Simulation summary

LiPrO2 (No. 14) was studied in DFT (r2SCAN), where its average phonon frequency of the Li atoms equals 412 cm-1, its average phonon frequency of the Pr atoms equals 147 cm-1 and its average phonon frequency of the O atoms equals 362 cm-1.